Computed values

TaAlB4 in P6/mmm / PBEsol / ΔE_f: -0.4 eV atom⁻¹